DFT results

BiNi$_{2}$InO$_{6}$ (R3, No. 146)
functional: r2SCAN+U
C15: -0.4 GPa